1. Mo5As4 in I4/m: r²SCAN energy released in the reaction with solid sulfur 1.29 eV per S atom, first-stage gravimetric S uptake capacity 19.2 %